compound	symmetry	case	functional	remark	result
Ba2LuPO6	Fm-3m	(001) in-plane biaxial strain of -0.8%	HSE	-	frequency of the lowest Γ-point optical mode (negative values denote imaginary frequencies) 138.0 cm-1
Ba2Pd(OH)6	P2_1/c	-	r2SCAN shifted to the HSE06 gap	-	energy at which direct absorption first reaches 1 per micrometre 4.33 eV; calculated blueshift of the absorption onset from the bandgap 0.09 eV; energy at which direct absorption first reaches 10 per micrometre 5.94 eV; α at 589 nm (direct transitions only) 0.00 per μm; ideal solar cell efficiency for a 0.5 μm thick absorber with direct absorption only 0.0 %
TiRu4Al3	I4/mmm	-	r²SCAN	-	ratio of absorption cross-section to particle volume for a small sphere suspended in water at wavelengths of 400 to 700 nm 12 μm²/μm³; ratio of absorption cross-section to particle volume for a small sphere suspended in water at wavelengths of 700 to 1350 nm 8.8 μm²/μm³
LaRuRhAs2	I-4m2	-	r²SCAN	-	interband imaginary permittivity ε″ at 3 eV 9.6; interband imaginary permittivity ε″ at 5 eV 9.3
Ba6TeSe3S2	C2/m	-	r2SCAN+rVV10	-	√⟨u_a²⟩ of Se at 298 K 0.108 angstrom; b-axis RMS displacement of Se at 298 K 0.107 angstrom; r.m.s. amplitude of thermal vibration of Se along the c-axis at T = 298 K 0.107 angstrom; √⟨u_a²⟩ of S at 298 K 0.110 angstrom; b-axis RMS displacement of S at 298 K 0.111 angstrom; r.m.s. amplitude of thermal vibration of S along the c-axis at T = 298 K 0.112 angstrom
Co2Ga2Sn	P-3m1	-	r²SCAN	-	interband imaginary permittivity ε″ at 3 eV 12; interband imaginary permittivity ε″ at 5 eV 15
ordered Zr0.5Ti0.5In0.5Al0.5	P4mm	-	r²SCAN	-	principal EFG component V_zz at the Zr site 3.45 ×10²¹ V/m²; quadrupole asymmetry parameter for zirconium 0.00; size of the Zr NMR quadrupolar coupling C_Q 14.7 MHz; highest nuclear quadrupole resonance frequency of zirconium 4.41 MHz; principal EFG component V_zz at the Ti site 2.90 ×10²¹ V/m²; quadrupole asymmetry parameter for titanium 0.00
NaCl (100) (Fm-3m) on top of Sm2O2S (01-11) (P-3m1)	-	-	r2SCAN+rVV10 with HSE06 band edges	4f levels left out	VBO (NaCl − Sm2O2S) -2.38 eV; CBO (NaCl − Sm2O2S) 0.373 eV
Y3MgCuAu2In2	Amm2	-	r²SCAN	metallic, and in good metals electrons carry most of the heat	K/μ 2.53; speed of sound (longitudinal) 3.97 km/s; shear sound velocity 2.02 km/s; v_m 2.26 km/s; Debye temp. 240 K; κ_ph,min 0.57 W/(m·K)
Ba3ZrTi2O9	P-3m1	negative charge carriers (e⁻)	HSE06+SOC	-	Seebeck coefficient S at T = 300 K and doping concentration 1e+18 cm⁻³ -599 uV/K; Seebeck coefficient S at T = 300 K and doping concentration 1e+19 cm⁻³ -402 uV/K; Seebeck coefficient S at T = 300 K and doping concentration 1e+20 cm⁻³ -215 uV/K; Seebeck coefficient S at T = 300 K and doping concentration 1e+21 cm⁻³ -79 uV/K
CaAg2CoF6	P2_1/c	-	r2SCAN+U	-	E_f -2.42 eV atom⁻¹
LaMgAuP2	P3m1	-	r²SCAN	-	bulk modulus of elasticity 77.8 GPa
Mg2YSi2	P4/mmm	(001) in-plane biaxial strain of -0.8%	GGA-PBEsol	-	volume per atom 19.5 Å^3/atom
K3Ta2AsS11	Cc	(110) surface plane, top layer 2 S, then K, from the bulk band edges	HSE	-	surface EA 3.47 eV
ZnSiSbAs	C2	3 + 3 superlattice	r²SCAN	-	volume per atom 24.4 Å^3/atom
Sr3La(CN2)2F5	Cm	-	r²SCAN	signs depend on the cell's orientation	Pockels coefficient r31 -4.13 pm/V; Pockels coefficient r42 -1.98 pm/V; Pockels coefficient r62 1.77 pm/V; Pockels coefficient r51 -1.33 pm/V; Pockels coefficient r23 -1.28 pm/V; Pockels coefficient r21 1.11 pm/V